La₂Mg₃Ru₂ (C2/m)
functional: DFT (r2SCAN)
real dielectric function ε_1(633 nm): -1.3
imaginary relative permittivity (2nk) at 633 nm: 24

Na2Al2GeSb (P4mm)
functional: DFT (r2SCAN)
minimum plasma frequency over polarization directions: 1.98 eV
intermediate-to-maximum principal plasma frequency ratio: 1
α_sol (flat surface): 54 %
visible light transmittance of a film 10 nm thick: 44 %
plasmonic quality factor −ε_1/ε_2 at 633 nm: 0.00
reflectance at 633 nm: 26 %

Mn₂CoB₂ (Cmmm)
functional: DFT (r2SCAN)
imaginary relative permittivity (2nk) at 633 nm: 19

RbTlFeBr₄ (P2₁)
functional: r2SCAN+U+rVV10
max. atomic-sphere spin moment m_s: 3.52 Bohr magnetons
splitting between spin-up and spin-down bands averaged over the top 1 eV of filled states: 0.008 eV
average spin splitting in the lowest 1 eV of unoccupied states: 0.004 eV
energy difference E_non-AM − E_AM between the most stable non-altermagnetic and altermagnetic orders: -0.1 meV per magnetic atom

M'-type YbTaO₄, at 600 K
functional: DFT (r2SCAN)
frequency ω at which the normalized cumulative κ_L of 100 nm grains reaches 50%: 82 1/cm
frequency ω at which the normalized cumulative κ_L of 100 nm grains reaches 90%: 467 1/cm

BaLa₂Pt (R3m)
functional: HSE12s
atomic volume: 42.3 A^3/atom

In2Ga3P4Sb (Cm), +2.4% uniaxial strain along [010], other dimensions held
functional: GAM
m_h* (harmonic average over directions): 0.177 m0

TlNaCu2Se2 (P-3m1)
functional: DFT (r2SCAN)
remark: doubtful
unit-cell edge length c: 8.980 angstrom

LiSiC (0001) surface (P6₃/mmc)
functional: DFT (r2SCAN)
vacuum work function: 2.86 eV

SrCuNpO₅ (P-1)
functional: r2SCAN shifted to the HSE06 gap
refractive index in the long-wavelength limit: 2.05
electronic contribution to the dielectric constant: 4.21
index of refraction at 589 nm: 2.13
zero-frequency electronic birefringence Δn(0): 0.193
birefringence value (Δn) at λ = 589 nm: 0.247
ν_d: 17

LaCu₅ (F-43m)
functional: DFT (r2SCAN)
DOS at the Fermi level: 0.40 per eV per atom

CuFeF₅ (P-1)
functional: r2SCAN+U
Cu–F nearest-neighbor distance: 1.86 angstrom
Fe–F nearest-neighbor distance: 1.92 angstrom